Computed values

We ran r²SCAN on the (10-2) surface of molybdenum(III) sulfide (Mo2S3) in P21/m, #11 (top layer S (out of MoS), then Mo and S) and found that its workfunction is 4.43 eV.
When the (010) surface of HfNiP in Pnma, #62 (5.5 Å film) is calculated with r²SCAN, the workfunction is 4.13 eV.
When the (010) surface of orthorhombic dimanganese boride in Fddd, #70 is calculated with r²SCAN, the workfunction is 3.86 eV.
We ran r²SCAN on the (310) surface of ordered Zr0.8Ti0.2N in I4/m, #87 and found that its workfunction is 2.21 eV.
We ran r²SCAN on the (11-21) surface of CTi6 in P-31m, #162 and found that its workfunction is 3.94 eV.
When the (10-10) surface of HfInPd in P-62m, #189 (19.7 Å film) is calculated with HISS, the workfunction is 4.29 eV.
We ran r²SCAN on the (101) surface of Sn3Y5 in I4/mcm, #140 (5.4 Å film) and found that its workfunction is 3.35 eV.
When the (201) surface of Sc3TiN4 in Cmmm is calculated with r²SCAN, the workfunction is 2.49 eV.
We ran r²SCAN on the (11-21) surface of Ni6Si2B in P-62m (ending in 2 Si over 2 Ni) and found that its workfunction is 5.06 eV.
We ran WC on the (010) surface of Au6CrPd2 in C2/m, #12 (4.0 Å film) (remark: not the ground state) and found that its workfunction is 5.03 eV.
When the (100) surface of AuCaZn3 in I4mm, #107 (8.1 Å film) is calculated with r2SCAN+SOC, the workfunction is 3.59 eV.
When the (001) surface of NbSiBi in P4/nmm is calculated with r²SCAN, the workfunction is 4.60 eV.